Computed values

| compound | space group | system | functional | remark | result |
|---|---|---|---|---|---|
| MoSeS | P-6m2 | electrons | r2SCAN + spin-orbit coupling | The undoped crystal's own electrons and holes change the coefficient by 10 μV/K or more up to 10¹⁸ per cm³ at 600 K and up to 10¹⁹ at 900 K, and the second set's often at heavier doping and lower temperature too. Those values hang on the gap, and on giving electrons and holes the same relaxation time. r2SCAN usually makes a gap too narrow. HSE06 gives these bands a gap of 0.97 eV | Seebeck coefficient α for a doping density of 1e+18/cm³ at 600 K -551 μV K⁻¹; Seebeck coefficient α for a doping density of 1e+19/cm³ at 600 K -397 μV K⁻¹; Seebeck coefficient α for a doping density of 1e+20/cm³ at 600 K -200 μV K⁻¹; Seebeck coefficient α for a doping density of 1e+21/cm³ at 600 K -57 μV K⁻¹ |
| AlAs1−xSbx (x = 0.625)/Hg0.4375Zn0.5625Se0.3125Te0.6875, coherently strained to (110)-oriented ZnTe | - | - | HSE06 + spin-orbit coupling | - | valence band offset ΔEv (positive if lower in Hg0.4375Zn0.5625Se0.3125Te0.6875) 0.0441 eV; calculated band gap of AlAs0.375Sb0.625 1.47 eV; calculated band gap of Hg0.4375Zn0.5625Se0.3125Te0.6875 0.711 eV |
| BiInS3 | P21/m | Pb at the Bi position, under the most favorable growth conditions for the defect | r2SCAN+rVV10 with HSE06 band edges | - | formation energy (charge -1, Fermi level at VBM) 1.32 eV |
| CsRb2Na3Sb2 | R-3m | - | DFT-PBEsol | doubtful | harmonic average of the effective mass of holes over crystal directions 0.972 m_0 |
| CuHg2AlS4 | I-4 | - | strained cells' levels (r2SCAN, without spin-orbit coupling) | - | deformation potential constant for holes 1.0 eV |
| monoclinic barium disilicate | - | Cl at the O position, 8f site, fractional coordinates 0.23, 0.01, 0.91 | r2SCAN with HSE06 band edges | - | (+/-) defect level above the top of the valence band 4.81 eV; (+/-) defect level below the bottom of the conduction band 1.76 eV |
| C10H10O6 | P-1 | - | r2SCAN+rVV10 | without LO-TO splitting | top zone-centre optical mode 3229 cm⁻¹ |
| Ba2SrCa | Pmmm | - | DFT (LDA) | - | cell volume per atom 47.5 Å³ per atom |
| MoNiRu | P21/m | - | DFT-r2SCAN | - | G 109 GPa; Young's modulus 289 GPa; lateral contraction ratio ν 0.33; volumetric mass density 10.7 g/cm3; inverse volume compressibility 279 GPa; AU 0.18 |
| RhCu3Ag2 | Amm2 | - | PET-OMat-S (machine-learned potential) | - | B0 134 GPa |
| TlBr2 | Pnna | electrons as charge carriers | HSE06 + spin-orbit coupling | - | Seebeck coefficient α for a doping density of 1e+18/cm³ at 600 K -542 μV K⁻¹; Seebeck coefficient α for a doping density of 1e+19/cm³ at 600 K -348 μV K⁻¹; Seebeck coefficient α for a doping density of 1e+20/cm³ at 600 K -180 μV K⁻¹; Seebeck coefficient α for a doping density of 1e+21/cm³ at 600 K -73 μV K⁻¹ |
| La7Ir2Sn2 | Imm2 | - | DFT-r2SCAN | - | occupation n_5s per Sn atom 1.3; centroid of the occupied Sn 5s PDOS (EF = 0) -7.02 eV; occupation n_5p per Sn atom 3.0; centroid of the occupied Sn 5p PDOS (EF = 0) -1.62 eV |
| Na2Ce2US6 | C2/m | - | r2SCAN+rVV10 | - | mean Bader effective charge QB of Na 0.87 e; mean Bader effective charge QB of Ce 1.87 e; mean Bader effective charge QB of U 2.13 e; mean Bader effective charge QB of S -1.27 e |
| α-mercuric sulfide | - | F at the S position | DD-RSH-CAM | - | (+/-) defect level above the top of the valence band 1.68 eV; (+/-) defect level below the bottom of the conduction band 0.63 eV |
| La4Co3MnO12 | P-1 | for T = 600 K | r2SCAN+U | - | lattice thermal conductivity κL of an individual 100 nm crystallite along the a axis 2.2 W/(m K); intragranular κ_lat along the b axis (grain size 100 nm) 2.1 W/(m K); phonon thermal conductivity in the c direction inside one 100 nm grain 1.8 W/(m K) |
| SrIrAl4Si2 | P4/mmm | - | r2SCAN-L | - | cell volume per atom 18.4 Å³ per atom |
| (001) Pd2Ag11Zn7 surface | P4/mmm | - | DFT-PBEsol | - | surface energy 1.10 J m-2 |
| Y5ScSb6 | C2/m | - | vdW-DF | - | mean density of states in a window of roughly ±0.4 eV centred on EF 0.159 states/eV per atom |
| rhombohedral LAO | - | N at the O position paired with an Al vacancy | PBE0 | the host may rearrange around v_Al(-1) | binding energy of the complex for N(O)••• + V(Al)′ → (N(O)-V(Al))•• (energy released on pairing) 5.89 eV |
| CsPbPuCl6 | P1 | - | r2SCAN+rVV10 shifted to the HSE06 gap | - | static refractive index n(0) 1.76; optical permittivity ε_opt 3.10; RI at 589 nm 1.78; birefringence in the long-wavelength limit 0.059; double refraction for 589 nm light 0.064; Abbe number 45 |
| Mg2NiO4 | Imma | - | DFT-r2SCAN | - | cell volume per atom 10.0 Å³ per atom |
| Sr2Al2GeO7 | P21 | for T = 300 K | DFT-r2SCAN | - | phononic part of the thermal conductivity 3.5 W/(m K); isotopically pure κph 3.5 W/(m K); lattice thermal conductivity at a crystallite size of 100 nm 2.2 W/(m K); lattice thermal diffusivity 1.6 mm²/s; CV 2.15 MJ/(m³ K); heat-capacity-weighted phonon–phonon linewidth in per cent of frequency 2.0 |
| Tl2Cu2USe4 | C2/m | - | r2SCAN+rVV10 | - | magnetic moment per atom 0.22 μB per atom |
| Ti5Ga3 | P63/mcm | - | DFT-r2SCAN | - | ΔEf -0.48 eV atom⁻¹ |
| Co3W(PO4)6 | P1 | - | r2SCAN+U | - | shortest P–O bond length 1.50 angstrom; shortest W–O bond length 1.88 angstrom; shortest Co–O bond length 1.90 angstrom |
| La3InO6 | Cmc21 | N at the O position, 4a site at (0, 0.47, 0.73) | r2SCAN with HSE06 band edges | further charges may be stable | zero-phonon line energy E_ZPL for capture of an electron by the defect with charge 0 2.17 eV; relaxation energy for electron capture in charge state 0 0.97 eV; mean energy of the phonons coupled to electron capture by a center of charge 0 42 meV; S (Huang–Rhys, lower bound) for e⁻ capture at q = 0 23.3; classical NMP barrier (e⁻ capture, initial charge state 0) 0.36 eV; peak photon energy emitted if electron capture by the 0 charge state is radiative 1.19 eV |
| C15 UIr2 | - | - | DFT-PBEsol | - | mean density of states in a window of roughly ±0.2 eV centred on EF 1.613 states/eV per atom; degree of spin polarisation around EF 39.84 %; maximum atom-resolved spin moment 1.159 μ_B |
| ZnBeS2 | I-42d | - | DFT-r2SCAN | - | highest LO frequency of the IR-active modes 595 cm⁻¹ |
| CsKPdH4 | I-4m2 | - | r2SCAN shifted to the HSE06 gap | - | energy at which direct absorption first reaches 1 per micrometre 3.73 eV; calculated E_onset − Eg 0.05 eV; energy at which direct absorption first reaches 10 per micrometre 4.37 eV; direct optical absorption coefficient α at λ = 589 nm 0.00 per μm; ideal solar cell efficiency η (thickness L = 0.5 μm, direct absorption) 0.4 % |
| Mg3Ag4In | P4/mmm | - | DFT-r2SCAN | - | unscreened intraband plasma energy 7.69 eV; minimum unscreened plasma energy over polarizations 7.58 eV; first (lowest) plasmon energy 8.75 eV; Q_LSP (−ε′/ε″) at 633 nm 0.22; fraction of incident sunlight absorbed by an opaque specimen 24 %; luminous transmittance of a 10 nm thick film 15 % |
| spinel cadmium ferrite | - | - | r2SCAN+U | - | maximum phonon wavenumber 664 cm⁻¹; mean phonon frequency 328 cm⁻¹; ΘD from the first moment of the phonon DOS 629 K; largest gap in the phonon spectrum 24 cm⁻¹; E_ZPE 61.0 meV atom⁻¹; specific heat capacity at constant volume cV (T = 298 K) 0.482 kJ/(kg K) |
| Ag2CdSnSe4 | I-42m | - | r2SCAN + spin-orbit coupling | The undoped crystal's own electrons and holes change the coefficient by 10 μV/K or more up to 10¹⁸ per cm³ at 300 K, up to 10¹⁹ at 600 K and up to 10²⁰ at 900 K, and the second set's often at heavier doping and lower temperature too. Those values, of which some even have their sign reversed, hang on the gap, and on giving electrons and holes the same relaxation time. r2SCAN usually makes a gap too narrow. HSE06 gives these bands a gap of 0.65 eV | undoped thermopower S at 300 K with relaxation time inversely proportional to the DOS -188 μV K⁻¹; undoped thermopower S at 600 K with relaxation time inversely proportional to the DOS -94 μV K⁻¹; undoped thermopower S at 900 K with relaxation time inversely proportional to the DOS -67 μV K⁻¹ |